DFT results

CuGa₃As₂Se₂ [P4̄m2] by HSE06 with spin–orbit coupling -> undoped thermopower at 600 K with ∇T along a -540 μV/K, undoped thermopower at 900 K with ∇T along a -361 μV/K, intrinsic Scc(600 K) -612 μV/K, intrinsic Scc(900 K) -436 μV/K
SnPbMg2Se2Te2 [P3m1] by SCAN -> harmonic mean of the directional hole effective masses 0.507 m₀, median energy of optical transitions 3.927 eV